First-principles data

Crystal	Symmetry	Method	Remark	Result
tungsten molybdenum sulfide (WMo2S6)	Cm	MACE-MPA-0+D3(BJ) (machine-learned potential)	-	cell volume V (Z = 2) 316.8 Å³; volume per atom 17.60 Å³
beryllium cadmium telluride (BeCd6Te7)	R3	optPBE-vdW	-	cell volume V (hexagonal axes) 1437 Å³; number of atoms in the cell 42
Pd-Pb compound Pd7Pb	Fm-3m	r2SCAN+SOC	-	cell volume V (Z = 4) 507.0 Å³
TaWNb2Si4P4	I4mm	vdW-DF2	-	cell volume V 388.7 Å³; number of formula units Z 2
indium hafnium fluoride (InHfF6)	Fm-3m	r2SCAN	-	cell volume V (32 atoms) 640.0 Å³; volume per atom 20.00 Å³
Co-Pd-Ni compound Co4Pd3Ni	Immm	EAM (force field)	-	cell volume V (16 atoms) 203.4 Å³; volume per atom 12.71 Å³
Ta-Nb-Ru compound Ta3NbRu2	P1	r2SCAN	-	cell volume V 99.05 Å³; number of atoms in the cell 6
hafnium selenide (HfSe)	P-6m2	r2SCAN	-	cell volume V 38.66 Å³; number of atoms in the cell 2
Ta-Ru-Ir-Al compound Ta2Ru3IrAl2	P4mm	r2SCAN	-	cell volume V (Z = 1) 116.5 Å³
magnesium palladium telluride (MgPdTe)	F-43m	r2SCAN+rVV10	-	cell volume V (Z = 4) 254.3 Å³
K2GeSiSe4	I-42m	r2SCAN+rVV10	-	cell volume V 428.3 Å³; number of atoms in the cell 16
potassium thallium sulfide (KTlS2)	I4/mcm	PBEsol	-	cell volume V 408.1 Å³; number of formula units Z 4
monoclinic Ga2S3	Cc	PBEsol	-	cell volume V (20 atoms) 424.6 Å³; volume per atom 21.23 Å³
Y-Cd compound YCd2	P6/mmm	BEEF-vdW	-	cell volume V 75.81 Å³; number of atoms in the cell 3; volume per atom 25.27 Å³
sodium silver zirconium selenide (NaAg3ZrSe4)	P-43m	PET-OMAD-S (machine-learned potential)	-	cell volume V (9 atoms) 241.8 Å³
L12 NiPt3	-	HSE06	doubtful	cell volume V 57.45 Å³; number of atoms in the cell 4
Sb	Im-3m	PET-MAD-S 1.6 (machine-learned potential)	-	cell volume V 53.66 Å³; number of atoms in the cell 2; volume per atom 26.83 Å³
diamond cubic Si	Fd-3m	r2SCAN	-	cell volume V (8 atoms) 161.8 Å³
hcp Mg	-	PBEsol	-	cell volume V 44.97 Å³; number of atoms in the cell 2
Mg3HgZn4S8	R3m	PBEsol	-	cell volume V (hexagonal axes) 1015 Å³; number of formula units Z 3; volume per atom 21.15 Å³
Au-Cu compound AuCu	P2_13	HSE06	-	cell volume V (Z = 4) 121.9 Å³; volume per atom 15.23 Å³
cubic perovskite PbTiO3	-	r2SCAN	-	cell volume V (Z = 1) 60.95 Å³; volume per atom 12.19 Å³
rubidium copper arsenide (Rb2CuAs)	Cmcm	r2SCAN	-	cell volume V (Z = 4) 497.8 Å³
zirconium titanium nitride (Zr3TiN2)	Pm	PET-MAD-S 1.6 (machine-learned potential)	-	cell volume V 90.95 Å³; number of formula units Z 1
calcium platinum silicide (CaPtSi)	P2_1/c	r2SCAN	-	cell volume V 238.7 Å³; number of atoms in the cell 12; volume per atom 19.89 Å³
zirconium silicide (ZrSi2)	P6/mmm	MACE-MPA-0 (machine-learned potential)	-	cell volume V 50.67 Å³; number of atoms in the cell 3
rocksalt PbSe	Fm-3m	PBE	-	cell volume V 239.3 Å³; number of formula units Z 4
Sr2GaPO6	Fm-3m	r2SCAN	-	cell volume V (Z = 4) 415.8 Å³
cadmium zirconium oxide (CdZr3O)	Cmcm	HSE06	-	cell volume V (20 atoms) 362.5 Å³
scandium indium nitride (Sc7InN8)	P2/m	PET-OMat-S+D3(BJ) (machine-learned potential)	-	cell volume V (16 atoms) 182.5 Å³
chromium silicide (Cr6Si5)	Ibam	r2SCAN	-	cell volume V (Z = 4) 539.9 Å³; volume per atom 12.27 Å³
yttrium magnesium oxide (Y2MgO)	R-3m	r2SCAN	-	cell volume V (hexagonal axes, 12 atoms) 257.3 Å³